crystal	symmetry	system	functional	r2SCAN Ziman electron-phonon resistivity at 77 K, SOC-corrected where applicable [μΩ cm]
Ba2Ga3Sn	P3m1, #156	spin-orbit: if heavy	the Boltzmann equation for a metal (r2SCAN, scaled by Ziman's formula, with PBEsol's spin-orbit correction)	21.10
Zr4AuIn3	P4/mmm, #123	spin-orbit: if heavy	the Boltzmann equation for a metal (r2SCAN, scaled by Ziman's formula, with PBEsol's spin-orbit correction)	6.57